First-principles data

Calculations on electrons in Al3O3N (space group Pnma) with HSE06 + SOC yield a peak τ-scaled power factor σS²/τ at room temperature of 2.5 ×10¹⁰ W/(m K² s), a peak τ-scaled power factor σS²/τ at 600 K of 7.0 ×10¹⁰ W/(m K² s) and a peak τ-scaled power factor σS²/τ at 900 K of 13 ×10¹⁰ W/(m K² s).
Calculations on a (212)-oriented surface of Ga3Co (space group P4_2/mnm) (no spin) with r2SCAN+rVV10 yield a γ_surf of 1.42 J/m².
With r2SCAN + SOC, we obtain for free holes in K3TaO8 (space group I-42m) (remark: The holes are so heavy that they may hop rather than move in bands, which the calculation assumes) a peak τ-scaled power factor σS²/τ at room temperature of 11 ×10¹⁰ W/(m K² s), a peak τ-scaled power factor σS²/τ at 600 K of 12 ×10¹⁰ W/(m K² s) and a peak τ-scaled power factor σS²/τ at 900 K of 11 ×10¹⁰ W/(m K² s).
With r2SCAN+rVV10, we obtain for C14H8Br2N2O2Re (space group P-1) a number of electrons in occupied 2p states per C atom of 2.5, a mean energy of the filled carbon 2p states measured from the valence band edge of -5.90 eV, a number of electrons in occupied 2p states per O atom of 4.4, a mean energy of the filled oxygen 2p states measured from the valence band edge of -6.56 eV, a number of electrons in occupied 4p states per Br atom of 5.4 and a mean energy of the filled bromine 4p states measured from the valence band edge of -2.48 eV.
Calculations on Hf2Zr2O (space group P4/mmm) with PBEsol yield a magnetic moment per atom of 0.00 Bohr magnetons per atom.
When K2S (Fm-3m) is measured, the density is 1.81 g/cm³ (fluorite, pycnometric) and the cohesive energy is 2.89 eV per atom (heats of formation). Calculations on antifluorite K2S with r2SCAN+rVV10 yield a ρ of 1.84 g/cc, an energy above the convex hull of competing phases of -173 meV per atom and a cohesive energy per atom of 2.91 eV per atom.
Calculations on Ru7B3 (space group P6_3mc) (temperature: 1600) with PET-MAD, by classical dynamics at 300 K yield a coefficient of linear thermal expansion (CLTE) at room temperature from MD simulations using a universal machine-learning potential of 8.2 10⁻⁶/K.
With r²SCAN, we obtain for Ga4InZn3La2 (space group P-4m2) a PDOS(EF) of lanthanum 5d orbitals per eV per atom of La of 0.42, a PDOS(EF) of lanthanum 4f orbitals per eV per atom of La of 0.10, a PDOS(EF) of zinc 3d orbitals per eV per atom of Zn of 0.012, a PDOS(EF) of indium 5s orbitals per eV per atom of In of 0.025, a PDOS(EF) of indium 5p orbitals per eV per atom of In of 0.13 and a PDOS(EF) of gallium 4s orbitals per eV per atom of Ga of 0.048.